AlGa2SbAs2 in Cm by r2SCAN -> shortest Al–X distance (X in the first shell) 2.459 angstrom, distance from Al to its farthest first-shell neighbor 2.664 angstrom